Calculated properties

Compound; Symmetry; Method; Electron-phonon coupling λ in r2SCAN
trigonal Hf6Se2S; P-3m1; linear response in r2SCAN; 0.32